Simulation summary

Q: What does r²SCAN give for the Mg-Pt compound MgPt3 (I4/mmm)?
A: The average QTAIM atomic volume of Mg is 4.9 Å3 and the average QTAIM atomic volume of Pt is 18.7 Å3.

Q: What does HSE give for the magnesium neptunium nitride Mg5NpN5 (C2/m)?
A: The computed lowest direct bandgap is 1.33 eV.

Task: estimate the r²SCAN result for SrMg3Zn3 (P63/m).
Answer: Sr 4d partial density of states at the Fermi level per eV per Sr atom 0.87 and Zn 3d partial density of states at the Fermi level per eV per Zn atom 0.006

Q: What does r²SCAN+rVV10 and r²SCAN give for ZnInAlTe2Se2 (P1) (remark: signs depend on the cell's orientation)?
A: The piezoelectric constant e21 is 0.01 C/m², the piezoelectric constant e22 is 0.03 C/m², the piezoelectric constant e23 is 0.02 C/m², the piezoelectric constant e24 is -0.02 C/m², the piezoelectric constant e25 is -0.12 C/m² and the piezoelectric constant e26 is 0.02 C/m².

Q: What does r²SCAN+U+rVV10 give for RbKCo2Cl8 (P-1)?
A: The net magnetization is 0.00 μB per atom.

Q: What does r²SCAN give for D023 MnPd3 (I4/mmm) (at 300 K) (remark: metallic, and in good metals electrons carry most of the heat; the lattice part leaves out scattering by electrons, so may be too high)?
A: The carrier thermal conductivity LσT at 300 K calculated with PBEsol is 43 W/(m K), the lattice thermal conductivity (κl) along [100] is 5.3 W/(m K), the lattice thermal conductivity κl in the b direction is 5.3 W/(m K) and the phonon thermal conductivity parallel to c is 4.7 W/(m K).

Q: What does the study of a defect (r²SCAN, against HSE06's band edges) give for an interstitial carbon atom (C_i) in anosovite-type Ta3N5?
A: The ΔHf of the defect at EF = E_VBM + Eg/2 in its most favorable growth limit is 1.08 eV and the energy to form the interstitial from its elemental reservoir at a mid-gap Fermi level is 1.08 eV.

Task: estimate the r²SCAN+rVV10 result for the (100) surface plane of C8H10K2N2Zn (C2/c) (top layer half a layer of K, then H).
Answer: filled surface-state level above Ev 0.32 eV and tensile surface stress τ averaged over in-plane directions -0.1 N/m

Task: estimate the GGA-PBEsol result for the lead germanide PbGe3 (R3m).
Answer: min. optical phonon freq. at Γ (imag. as negative) 26.46 cm⁻¹

Task: estimate the r²SCAN result for the La-Pt-Ag-Sn compound La2Pt4AgSn3 (P-4m2).
Answer: wavelength of the dip in R(λ) 430 nm and reflectivity at the bottom of the spectral dip 38 %

Q: What does r²SCAN give for the silver mercury fluoride AgHg6F12 (R-3)?
A: The average QTAIM atomic volume of Ag is 21.0 Å3, the average QTAIM atomic volume of Hg is 19.4 Å3 and the average QTAIM atomic volume of F is 13.7 Å3.

Task: estimate the r²SCAN+rVV10 result for Cs2SeCl6 (Fm-3m).
Answer: CBM effective mass 0.64 m_0

Q: What does HSE06 with spin–orbit coupling give for electrons in the conduction band of rubidium tin chloride Rb2SnCl6 (Fm-3m)?
A: The S at carrier concentration 1e+18 cm⁻³ and T = 600 K is -487 μV/K, the S at carrier concentration 1e+19 cm⁻³ and T = 600 K is -292 μV/K and the S at carrier concentration 1e+20 cm⁻³ and T = 600 K is -120 μV/K.

Q: What does r²SCAN give for the calcium yttrium fluoride CaY2F8 (Cm)?
A: The number of 4d electrons per yttrium atom in filled states is 0.9, the occupied Y 4d band centre relative to the VBM is -2.24 eV, the number of 2p electrons per fluorine atom in filled states is 5.6 and the occupied F 2p band centre relative to the VBM is -1.39 eV.

Task: estimate the r²SCAN result for La5Ge2Sb (I4/mcm).
Answer: ρ × λ (worst axis) 52.8 ×10⁻¹⁶ Ω m² and spin polarization of the current 25 %

Task: estimate the r²SCAN result for the calcium magnesium zinc oxide CaMg30ZnO32 (P4/mmm).
Answer: average QTAIM atomic volume of Ca 9.8 Å3, average QTAIM atomic volume of Mg 4.5 Å3, average QTAIM atomic volume of Zn 8.5 Å3 and average QTAIM atomic volume of O 14.1 Å3